{"formula": "NaAlSnS4", "sg": "I-4", "xc": "r2SCAN", "magnetic moment [μB per formula unit]": 0.00}
{"formula": "post-perovskite manganese(III) oxide", "sg": "Cmcm", "xc": "PBEsol", "remark": "other calculations of this phase find no net moment", "magnetic moment [μB per formula unit]": 7.52}
{"formula": "Sc2Pt2Hg", "sg": "P4mm", "xc": "r2SCAN+rVV10", "magnetic moment [μB per formula unit]": 0.00}
{"formula": "MoSe", "sg": "P63/m", "xc": "r2SCAN+rVV10", "magnetic moment [μB per formula unit]": 0.00}
{"formula": "L12 Pd3Fe", "xc": "r2SCAN", "magnetic moment [μB per formula unit]": 4.42}
{"formula": "antimony pentoxide", "sg": "Pnn2", "xc": "HSE06", "magnetic moment [μB per formula unit]": 0.00}
{"formula": "La2MoN3", "sg": "C2/m", "xc": "r2SCAN", "magnetic moment [μB per formula unit]": 0.00}
{"formula": "SrNi3Cu2Sb3", "sg": "Cmcm", "xc": "r2SCAN", "magnetic moment [μB per formula unit]": 0.00}
{"formula": "AuTeS", "sg": "P-1", "xc": "r2SCAN+D4", "magnetic moment [μB per formula unit]": 0.00}
{"formula": "Ca2VO3", "sg": "Immm", "xc": "r2SCAN", "magnetic moment [μB per formula unit]": 0.00}
{"formula": "LaInBiN", "sg": "P63mc", "xc": "HSE06", "magnetic moment [μB per formula unit]": 0.00}
{"formula": "LiYFeH6", "sg": "F-43m", "xc": "r2SCAN", "magnetic moment [μB per formula unit]": 0.00}
{"formula": "Ag2Te3O8", "sg": "P212121", "xc": "r2SCAN", "magnetic moment [μB per formula unit]": 0.00}
{"formula": "Ba3LaMn2O8", "sg": "Amm2", "xc": "r2SCAN+U", "magnetic moment [μB per formula unit]": 7.0}
{"formula": "Cs3LaNp2Te6", "sg": "C2/m", "xc": "r2SCAN+rVV10", "magnetic moment [μB per formula unit]": 0.00}
{"formula": "nickel orthosilicate", "sg": "Fd-3m", "xc": "AM05", "remark": "in its own antiferromagnetic order", "magnetic moment [μB per formula unit]": 0.00}